Computed values

At the r2SCAN level, Ni2Cu8Au in C2/m shows a unit cell volume (Z = 2) of 259.8 Å³.